DFT results

Calculations on MoPd4 (space group R-3m) with DFT-r2SCAN yield a volume of the conventional unit cell (hexagonal axes) of 224.6 Å³, a number of formula units Z of 3 and a volume per atom of 14.97 Å³.
With DFT-r2SCAN, we obtain for orthorhombic barium iridium germanide (BaIrGe$_{2}$) (space group #63) a unit-cell volume of 365.9 Å³, a number of formula units Z of 4 and a volume per atom of 22.87 Å³.
With DFT-r2SCAN, we obtain for monoclinic AlB$_{5}$N$_{4}$Sb$_{2}$ (space group #8) a unit-cell volume of 334.9 Å³, a number of atoms in the cell of 24 and a volume per atom of 13.95 Å³.
Calculations on monoclinic sodium promethium plutonium telluride (Na$_{2}$PmPuTe$_{4}$) (space group #10) with r²SCAN+rVV10 yield a volume of the conventional unit cell (Z = 1) of 259.6 Å³.
Calculations on orthorhombic potassium gold tin telluride (K$_{2}$Au$_{2}$SnTe$_{4}$) (space group #21) with DFT-HSE06 yield a unit-cell volume of 605.6 Å³, a number of formula units Z of 2 and a volume per atom of 33.65 Å³.
Calculations on orthorhombic lead(IV) sulfide (PbS$_{2}$) (space group #58) with rSCAN yield a unit cell volume (6 atoms) of 168.1 Å³.
With DFT-r2SCAN, we obtain for orthorhombic lithium orthoniobate (Li$_{3}$NbO$_{4}$) (space group #31) a volume of the unit cell (Z = 2) of 177.5 Å³.
With r²SCAN+D4, we obtain for rhombohedral NH$_{4}$GeCl$_{3}$ (space group #160) a volume of the unit cell (hexagonal axes, Z = 3) of 463.9 Å³.
Calculations on Y2TeS (space group R-3m) with MS0 yield a unit cell volume (hexagonal axes, 12 atoms) of 301.1 Å³ and a volume per atom of 25.09 Å³.
With DFT-PBEsol, we obtain for tetragonal manganese aluminum gallium nitride (Mn$_{2}$AlGaN) (space group #123) a conventional cell volume (5 atoms) of 57.70 Å³.
With rVV10, we obtain for monoclinic manganese(II) bromide (MnBr$_{2}$) (space group #12) a cell volume of 160.0 Å³, a number of atoms in the cell of 6 and a volume per atom of 26.67 Å³.
With DFT-PBEsol, we obtain for rhombohedral titanium niobium nitride (TiNbN$_{2}$) (space group #166) a unit-cell volume (hexagonal axes) of 118.8 Å³, a number of formula units Z of 3 and a volume per atom of 9.901 Å³.
Calculations on rhombohedral Lu$_{2}$SiSe (space group #166) with DFT-PBEsol yield a unit cell volume (hexagonal axes) of 264.7 Å³ and a number of atoms in the cell of 12.
With PET-OMAD-S+D3(BJ) (machine-learned potential), we obtain for hexagonal Ag$_{2}$BrI (space group #186) a volume of the unit cell of 212.1 Å³, a number of formula units Z of 2 and a volume per atom of 26.52 Å³.
Calculations on Mg5Ag4Zn (space group P4/mmm) with DFT-r2SCAN yield a unit-cell volume of 178.9 Å³ and a number of formula units Z of 1.
Calculations on monoclinic cesium gallium selenide (CsGaSe$_{2}$) (space group #15) with DFT-r2SCAN yield a unit cell volume of 559.8 Å³ and a number of formula units Z of 4.
Calculations on AlV4S8 (space group F-43m) with DFT-PBEsol yield a volume of the unit cell (52 atoms) of 859.0 Å³.
With r²SCAN+rVV10, we obtain for orthorhombic bismuth molybdenum oxide (Bi$_{2}$MoO$_{5}$) (space group #29) a volume of the conventional unit cell (Z = 8) of 972.8 Å³.
With DFT-r2SCAN, we obtain for Eu3WO6Cl3 (space group P63/m) a cell volume V (Z = 2) of 388.2 Å³.
With DFT-PBE, we obtain for cubic Ti-Fe-Ni compound Ti$_{2}$FeNi (space group #225) a unit cell volume of 212.3 Å³ and a number of atoms in the cell of 16.
With EAM (force field), we obtain for trigonal magnesium plumbide (Mg$_{2}$Pb) (space group #164) a unit-cell volume (3 atoms) of 75.95 Å³.
Calculations on rhombohedral Cd$_{2}$Zn$_{3}$S$_{2}$Se$_{3}$ (space group #160) with DFT-PBEsol yield a unit-cell volume (hexagonal axes) of 697.1 Å³ and a number of formula units Z of 3.
Calculations on La2Mo3O12 (space group C2/c) with DFT-HSE06 yield a unit cell volume of 1043 Å³, a number of atoms in the cell of 68 and a volume per atom of 15.34 Å³.
With Stillinger-Weber (force field), we obtain for trigonal HgCdSTe (space group #156) a conventional cell volume of 116.5 Å³, a number of formula units Z of 1 and a volume per atom of 29.11 Å³.
With HSEsol, we obtain for orthorhombic ZnGaNO (space group #26) a unit cell volume (8 atoms) of 91.47 Å³.
Calculations on InAu2Bi (space group Pm) with DFT-HSE06 (remark: doubtful: it relaxed to a cell whose proportions differ from the given one's by over 8%) yield a volume of the unit cell of 91.44 Å³, a number of atoms in the cell of 4 and a volume per atom of 22.86 Å³.
Calculations on monoclinic Pd-Au compound PdAu$_{2}$ (space group #12) with DFT-PBEsol yield a unit-cell volume (12 atoms) of 193.3 Å³ and a volume per atom of 16.11 Å³.
With DFT-r2SCAN, we obtain for hexagonal cobalt(II) telluride (CoTe) (space group #194) a cell volume (4 atoms) of 68.95 Å³.
With DFT-HSE06, we obtain for orthorhombic barium manganese copper silicide (Ba$_{4}$MnCuSi$_{6}$) (space group #42) (remark: not the ground state) a unit cell volume of 1254 Å³, a number of formula units Z of 4 and a volume per atom of 26.12 Å³.
With DFT-r2SCAN, we obtain for triclinic beryllium cadmium mercury telluride (BeCd$_{2}$Hg$_{2}$Te$_{5}$) (space group #1) a cell volume of 322.8 Å³ and a number of formula units Z of 1.
Calculations on CsN5 (space group Cm) with DFT-HSE06 yield a conventional cell volume of 265.2 Å³ and a number of atoms in the cell of 12.
Calculations on cubic Ca-La-Pb compound CaLaPb$_{6}$ (space group #225) with DFT (LDA) yield a cell volume (32 atoms) of 892.5 Å³.